Simulation summary

Formula  Space group  System  Method  Remark  Result
monoclinic HfO2  P21/c  Sn on Hf's site next to Ta on Hf's site  HSE06 hybrid DFT  -  metastable (+1/0) CTL above the VBM 4.54 eV; metastable donor ionization energy (+1/0) 1.15 eV; metastable acceptor ionization energy (0/−1) 4.03 eV; metastable (0/−1) CTL below the CBM 1.65 eV
monoclinic O₂Zr  -  yttrium–carbon complex (Y(Zr)–C(O))  HSE06 hybrid DFT  -  metastable (−1/−2) CTL above the VBM 3.44 eV; metastable (−1/−2) CTL below the CBM 1.77 eV; metastable (−2/−3) CTL above the VBM 3.30 eV; metastable (−2/−3) CTL below the CBM 1.91 eV
zinc-blende InP  F4̄3m  vacancy–nitrogen complex (V(In)–N(P))  r2SCAN meta-GGA  N_P–v_In can rearrange into a lower defect  metastable (−1/−2) CTL above the VBM 0.42 eV
ordered Hf₀.₅Zr₀.₅O₂  Pc  substitutional tantalum on the hafnium site (Ta(Hf)), an ordered alloy  r2SCAN meta-GGA  some electrons of Ta_Hf(-3) may be the host's own  metastable (−2/−3) CTL above the VBM 4.26 eV